Compound  Symmetry  Method  Result
Ti₄TaRe  No. 12  DFT (r2SCAN)  unit-cell volume 198.7 Å³; number of atoms in the cell 12
Cs₂UI₆  No. 164  PBEsol+U  unit-cell volume (9 atoms) 406.4 Å³; volume per atom 45.16 Å³
Ta₃VO₁₀  No. 25  PET-MAD-S 1.6 (machine-learned potential)  unit-cell volume 169.0 Å³; number of formula units Z 1
Pb3STeSe  C2/m  HISS  unit-cell volume 715.4 Å³; number of atoms in the cell 24